[r²SCAN] Sr6Nb2O11 in P1 (remark: signs depend on the cell's orientation): e21 coefficient = 0.05 C m⁻², e22 coefficient = -0.17 C m⁻², e23 coefficient = 0.09 C m⁻², e24 coefficient = -0.02 C m⁻², e25 coefficient = -0.09 C m⁻², e26 coefficient = -0.03 C m⁻²
[derived from HSE06, and from the study of self-trapping (r²SCAN+rVV10, with the carrier's self-interaction removed), with any spin-orbit correction] Ca₁₅GeSi₁₆N₃₂ in P1, no. 1: calculated band gap (including any spin-orbit correction) minus the self-trapped hole level depth = 2.31 eV
[r²SCAN] Y₇Pt₂Se₂ in Imm2, no. 44: interband part of Im ε(ω) at a photon energy of 3 eV = 6.7, interband part of Im ε(ω) at a photon energy of 5 eV = 8.1
[r²SCAN] scheelite-type PrAsO₄: F_vib(50 K) = 71 meV/atom, F_vib(100 K) = 70 meV/atom, F_vib(200 K) = 61 meV/atom, F_vib(298 K) = 44 meV/atom, F_vib(600 K) = -41 meV/atom, F_vib(1000 K) = -208 meV/atom
[r²SCAN+rVV10 with HSE06 band edges] CdCl2 on WSSe: CBO (CdCl₂ − WSSe) = -0.233 eV
[HSE] 4H-ZnS, Zn antisite on the S site (Zn_S), site 2a at 0 0 0.19 (remark: further charges may be stable): zero-phonon transition energy for hole capture by the q = +1 defect = 1.90 eV, relaxation energy for hole capture in charge state +1 = 0.66 eV, avg. phonon energy (h⁺ capture at q = +1) = 22 meV, Huang–Rhys factor (lower bound) for hole capture in the +1 charge state = 30.1, classical nonradiative hole-trapping barrier (defect charge +1 before capture) = 0.57 eV, emission peak energy for radiative hole capture in charge state +1 = 1.24 eV
[r²SCAN+rVV10] BaPbHgO₂I₂ in Cm, no. 8: electric field gradient (EFG) Vzz at barium nuclei = 6.60 ×10²¹ V/m², Ba-site field-gradient asymmetry parameter = 0.13, abs(CQ) for Ba = 37.7 MHz, maximum barium nuclear quadrupole resonance (NQR) frequency = 18.9 MHz, electric field gradient (EFG) Vzz at lead nuclei = -25.7 ×10²¹ V/m², Pb-site field-gradient asymmetry parameter = 0.93
[r²SCAN] VCoRhZn in F-43m: reflectivity at 450 nm = 62 %, reflectivity at 550 nm = 64 %, reflectivity at 633 nm = 62 %, reflectivity at 650 nm = 61 %
[r²SCAN+U] Ca₃Co₂O₅ in C2, no. 5: total magnetic moment per atom = 0.0 μB/atom
[HSE] KLi₄Ag₃Cl₁₂ in Im3̄, no. 204: calculated Eg (one spin channel) = 2.27 eV
[r²SCAN shifted to the HSE06 gap] RbYP₂O₇ in P2₁/c, no. 14: refractive index in the long-wavelength limit = 1.56, electronic part of the relative permittivity (εel) = 2.44, refractive index at 589 nm = 1.57, long-wavelength refractive-index anisotropy = 0.017, birefringence at 589 nm = 0.018, Abbe number = 72
[r²SCAN] TaMnRuSi in F4̄3m, no. 216: average Ta Bader charge = 1.24 e, average Mn Bader charge = -0.09 e, average Ru Bader charge = -1.12 e, average Si Bader charge = -0.03 e
[r²SCAN + SOC] V₂MoO₈ in Cmm2, no. 35 (remark: The undoped crystal's own electrons and holes change the coefficient by 10 μV/K or more up to 10¹⁸ per cm³ at 900 K, and the second set's often at heavier doping and lower temperature too. Those values hang on the gap, and on giving electrons and holes the same relaxation time. r2SCAN usually makes a gap too narrow. HSE06 gives these bands a gap of 2.12 eV): σ/τ (undoped, 600 K) = 0.00014 ×10¹⁸ per Ω m s, σ/τ (undoped, 900 K) = 0.0098 ×10¹⁸ per Ω m s
[r²SCAN+U] Cs₂NiIrO₆ in P3̄m1, no. 164: average Bader volume of Cs = 34.5 Å^3, average Bader volume of Ni = 7.0 Å^3, average Bader volume of Ir = 11.1 Å^3, average Bader volume of O = 14.8 Å^3
[HSE06+BSE] RuO4 in I-42m, at 6 GPa: lowest bright exciton energy = 2.935 eV
[RPA+ on r²SCAN's orbitals] monoclinic HfO₂, vacancy-mediated In diffusion on the Hf sublattice, -5 charge state (remark: The guest and the vacancy have formal charges of one sign, so they may repel, and be kept together only by the definition; this method missed its lab check): ΔEm ([0 0 1] direction) = 2.97 eV
[HSE] Li2B6O9F2 in Cc, O on F's site, site 4a at 0.27 0.36 0.15: acceptor ionization energy (0/1-) = 2.28 eV, (0/1-) CTL below the CBM = 5.83 eV
[r²SCAN] Sm2SCl4 in C2/c: position of the strongest infrared absorption band = 221 cm-1, highest infrared intensity among the vibrational modes = 404 km/mol, total infrared absorption intensity = 1924 km/mol, highest polar LO phonon frequency = 328 cm-1
[HSE12s] MgAg2Cu in I4/mmm (remark: without LO-TO splitting): highest optical phonon frequency at Γ = 244 cm-1
[r²SCAN+rVV10] KAgPuTe₃ in Cmcm, no. 63: electric field gradient (EFG) Vzz at potassium nuclei = -0.126 ×10²¹ V/m², K-site field-gradient asymmetry parameter = 0.33, abs(CQ) for K = 0.184 MHz, maximum potassium nuclear quadrupole resonance (NQR) frequency = 0.094 MHz, electric field gradient (EFG) Vzz at silver nuclei = -2.04 ×10²¹ V/m², Ag-site field-gradient asymmetry parameter = 0.07
[r²SCAN] IrZnGa₂ in Cmcm, no. 63: Fermi-level density of states = 0.35 per eV per atom
[r²SCAN] Ba₂LaRuO₆(001) surface in C2/m, no. 12, top layer half a plane of La, then O: out-of-plane displacement of outer lanthanum atoms (positive away from the slab centre) = -0.21 Å
[r²SCAN+rVV10 with HSE06 band edges] CdZn₂Te₃ in Cc, no. 9, Te vacancy (V_Te), site 4a at 0.13 0.26 0.87, in the growth that favours it most (remark: further charges may be stable): formation energy at the VBM for charge state -4 = 9.78 eV
[r²SCAN+U+rVV10] ScInCrCl6 in C2: average spin moment ms per Cr site including the moments it induces = 4 Bohr magnetons
[r²SCAN+U] Ba₂MnRuO₆ in C2/m, no. 12: Js = 0.087 T
[r²SCAN+rVV10 shifted to the HSE06 gap] C₁₆H₂₀N₂OS in P1̄, no. 2: photon energy at which the direct absorption coefficient reaches 1 μm⁻¹ = 4.15 eV, calculated E_onset − Eg = 0.09 eV, photon energy at which the direct absorption coefficient reaches 10 μm⁻¹ = 4.15 eV, 589 nm absorption coefficient due to k-conserving transitions = 0.00 per μm, ideal solar cell efficiency for a 0.5 μm thick absorber with direct absorption only = 0.0 %
[HSE] MnSiO₃(010) surface in C2/c, no. 15, top layer MnO₂, then Mn, from the bulk band edges: E_vac − E_VBM = 6.5 eV
[HSE] Tl₂MoBr₄Cl₂ in C2/m, no. 12: calculated minimum vertical gap between the valence and conduction bands = 1.38 eV
[r²SCAN+U] Rb₂MnO₄ in Pnma, no. 62: hole effective mass along b = 3.0 m_0, mh* along a = 12 m_0, effective hole mass along the crystallographic c axis = 13 m_0
[r²SCAN] CaIn₂GeO₆ in R3̄, no. 148: calculated bandgap energy = 2.9 eV
[r²SCAN] SrMgAsF in P4/nmm, no. 129, at 300 K: third- to second-order force ratio F3/F2 in percent at classical thermal displacements = 19, percentage share of four-phonon interactions in the scattering of heat-conducting phonons = 9, percentage contribution of tunneling to thermal conductivity = 3
[r²SCAN shifted to the HSE06 gap] CaMg₆ZnO₈ in P4/mmm, no. 123: refractive index in the long-wavelength limit = 1.77, electronic part of the relative permittivity (εel) = 3.13, refractive index at 589 nm = 1.79, long-wavelength refractive-index anisotropy = 0.016, birefringence at 589 nm = 0.018, Abbe number = 51